Calculated properties

Task: estimate the G₀W₀@r2SCAN, before the exciton result for SrCaSn (Pnma).
Answer: calculated G0W0 band gap without excitonic effects 0.84 eV

Q: What does r2SCAN+SOC give for electron carriers in orthorhombic LaTiAsO₂ (Cmcm) (remark: The undoped crystal's own electrons and holes change the coefficient by 10 μV/K or more up to 10¹⁹ per cm³ at 300 K, up to 10²⁰ at 600 K and up to 10²⁰ at 900 K, and the second set's often at heavier doping and lower temperature too. Those values hang on the overlap, and on giving electrons and holes the same relaxation time. r2SCAN can close a real gap. HSE06 gives these bands a gap of 0.04 eV)?
A: The thermoelectric power at 900 K and a carrier density of 1e+18 cm⁻³ is -18 uV/K, the thermoelectric power at 900 K and a carrier density of 1e+19 cm⁻³ is -27 uV/K, the thermoelectric power at 900 K and a carrier density of 1e+20 cm⁻³ is -92 uV/K and the thermoelectric power at 900 K and a carrier density of 1e+21 cm⁻³ is -69 uV/K.

Task: estimate the PBEsol+DMFT at 600 K with a fixed double counting, paramagnetic result for cubic V₆InGa (Pm3̄) (double counting: fixed, bands: pbesol, kelvin: 600).
Answer: DMFT bandgap Eg in the PM phase 0.0 eV, m*/m_band (DMFT) 1.54, DMFT Sommerfeld coefficient Cel/T per formula unit 79.7 mJ/(mol K²), maximum single-axis long-lived local moment of the paramagnetic phase from DMFT 0.60 μ_B and largest unscreened (instantaneous) local moment along one axis within DMFT 2.01 μ_B

Task: estimate the HSE06 result for CsIBr6 (R-3m).
Answer: calculated band-gap energy 1.92 eV

Task: estimate the r²SCAN result for Fe3Co2NiSi2 (R3m).
Answer: site magnetic moment (max.) 3.05 μ_B, magnetisation μ0M 1.52 T, Fermi-level spin polarization magnitude 46 % and energetic preference for ferromagnetism over the lowest-lying alternative ordering 25 meV per magnetic atom

Task: estimate the r2SCAN+rVV10 result for a self-trapped hole in CH10AlFN2O6P2 (Cmcm).
Answer: polaron stabilization energy 1.06 eV, level position above the VBM 2.47 eV, lattice distortion energy 1.41 eV and hopping barrier 0.43 eV

Task: estimate the r²SCAN result for tetragonal Ca₂MgPd₂Ga₅ (P4/mbm).
Answer: Ca-3d N(EF) per eV per Ca atom 0.30, Pd-4d N(EF) per eV per Pd atom 0.23, Ga-4s N(EF) per eV per Ga atom 0.076 and Ga-4p N(EF) per eV per Ga atom 0.35

Task: estimate the r2SCAN+rVV10 result for amorphous B36N27H21Si16 at 2.786 g/cm³ (remark: a learned potential made the glass).
Answer: Young's modulus 298.190 GPa, average number of nearest neighbors per atom 4.215, bond length (mean) 1.723 Å, formation energy E_f -0.331 eV per atom and pressure (p) 13.340 GPa

Q: What does BEEF-vdW give for ZrTeHI (R3m)?
A: The lowest optical-branch frequency at the BZ center (negative for an imaginary mode) is 86.08 1/cm.

Q: What does HSE06+SOC give for CuAu-ordered CuInS₂?
A: The undoped Seebeck coefficient at 600 K in the density-of-states scattering model is -927 uV/K and the undoped Seebeck coefficient at 900 K in the density-of-states scattering model is -608 uV/K.

Q: What does r2SCAN+rVV10 shifted to the HSE06 gap give for monoclinic CsKGeTeS₂ (C2/m)?
A: The real part of the refractive index for E ∥ b at 589 nm is 2.02, the refractive index along a* (λ = 589 nm) is 2.18 and the nc(589 nm) is 2.36.

Q: What does r²SCAN give for orthorhombic Cu₄Lu₄Se₇S (Imm2)?
A: The CBM effective mass is 0.27 m0.

Task: estimate the r²SCAN result for the (100) surface of Pd2Sb (Cmc21) (ending in Pd2Sb over Pd2Sb).
Answer: half the trace of the surface stress tensor (tensile positive) -0.2 N/m

Task: estimate the r2SCAN with HSE06 band edges result for Al on Zn's site in Mg2ZnP2 (P3m1).
Answer: transition level ε(+1/0) measured from the VBM 1.64 eV and donor ionization energy (+1/0) 0.01 eV

Q: What does r2SCAN+U give for rhombohedral Sc₃Np(BO₃)₄ (R3)?
A: The abs(m_spin) on Np (SOC) is 3.41 μ_B and the total spin magnetic moment with spin-orbit coupling is 3.88 μB per formula unit.

Q: What does HSE06 give for a H interstitial complexed with substitutional Cl on the S site in 2H-MoS₂?
A: The transition level ε(+2/0) measured from the VBM is 0.56 eV, the transition level ε(+2/0) measured down from the CBM is 0.88 eV, the acceptor ionization energy (0/−1) is 1.18 eV and the transition level ε(0/−1) measured down from the CBM is 0.26 eV.

Q: What does HSE12+SOC give for the (100) facet of tetragonal CuHg₂BS₄ (I4̄) (5.4 Å slab)?
A: The calculated band-gap energy is 3.35 eV.

Task: estimate the LDA result for Sr2NiI6 (C2/m).
Answer: total magnetic moment per atom 0.20 μB/atom

Q: What does r²SCAN give for orthorhombic NaMgPO₄ (Pnma)?
A: The energy above the ground-state hull is 0.0 meV atom⁻¹, the cohesive energy is 5.21 eV per atom and the ρ is 3.05 g/cm^3.

Q: What does r²SCAN give for tetragonal Ho₂CoIn₈ (P4/mmm)?
A: The (ρλ)_max (worst transport axis) is 33.6 ×10⁻¹⁶ Ω m².

Task: estimate the r2SCAN+rVV10 result for monoclinic CuOF₂ (C2/m).
Answer: energy above the ground-state hull 63 meV atom⁻¹, cohesive energy 3.53 eV per atom and ρ 3.92 g/cm^3

Q: What does r²SCAN give for tetragonal Sr₅Ni₂Bi (I4/mcm)?
A: The energy above the ground-state hull is 98 meV atom⁻¹, the cohesive energy is 2.85 eV per atom, the ρ is 4.78 g/cm^3 and the energy of formation including the spin-orbit interaction is -0.277 eV per atom.

Q: What does HSE06 give for orthorhombic K₃BaPr₄CuSeS₈ (Pmm2) (remark: 4f levels left out)?
A: The calculated band-gap energy is 0.95 eV.

Q: What does r2SCAN with HSE06 band edges give for Li on Sr's site in Sr3P6O6N8 (P-3) (site 2d at 1/3 2/3 0.12) (remark: further charges may be stable)?
A: The 0–0 transition energy for electron capture starting from charge state 0 is 5.25 eV, the Franck–Condon relaxation energy on electron trapping by the 0 charge state is 1.22 eV, the luminescence band maximum for radiative capture of an electron by the defect with charge 0 is 4.03 eV and the FWHM at 300 K of the luminescence from electron capture by a centre of charge 0 is 0.78 eV.

Task: estimate the r²SCAN result for the (001) facet of orthorhombic Ca₄Ni₄Ge₃ (Cmcm) (outermost layer CaGe, subsurface Ca).
Answer: E_vac − EF 3.17 eV

Q: What does r²SCAN give for RbO3 (P21/c)?
A: The average self-force constant of Rb is 36 N/m and the average self-force constant of O is 260 N/m.

Task: estimate the r2SCAN+rVV10 result for amorphous Si₂₂Te₇₈ (remark: a learned potential made the glass).
Answer: mass density 4.830 g/cm^3, Young's modulus 16.380 GPa, average number of nearest neighbors per atom 2.507, bond length (mean) 2.619 Å and formation energy E_f 0.049 eV per atom

Task: estimate the r²SCAN result for the (100) surface of Ti2CoPd (P4/mmm) (ending in half a plane of Ti over CoPd).
Answer: outward displacement of the outermost Ti atoms relative to the slab centre -0.32 Å

Task: estimate the HSE06 result for Na4Ge2Se5 (P-1).
Answer: calculated min. direct gap 2.82 eV and calculated band gap with SOC 2.69 eV

Task: estimate the r²SCAN result for orthorhombic KHSiO₃ (Cmce).
Answer: average QTAIM atomic volume of K 19.8 Å^3, average QTAIM atomic volume of H 1.2 Å^3, average QTAIM atomic volume of Si 2.8 Å^3 and average QTAIM atomic volume of O 17.9 Å^3

Q: What does r²SCAN give for monoclinic GaAlO₃ (C2/m)?
A: The Fröhlich polaron binding energy Ep (hole) is 426 meV and the large-polaron binding energy for electrons is 126 meV.

Q: What does mBEEF give for C10H6Cl2N2O4 (P-1)?
A: The calculated direct band gap is 1.647 eV.